Simulation summary

compound & symmetry & case & theory & third-order anharmonic force in classically sampled thermal configurations as a percent of the harmonic force & 4ph percentage of the scattering rate of heat-carrying modes & Wigner coherence term as a percentage of total κ_L \\
\hline
Sc3BO6 & Cmc21 & at 600 K & r2SCAN & 17 & 11 & 30 \\
Ba₂Ta₆O₁₅(SeO₃)₂ & C2/m & at 300 K & r2SCAN & 14 & 13 & 34 \\
phenacite-type Zn₂GeO₄ & - & at 600 K & r2SCAN & 25 & 24 & 29 \\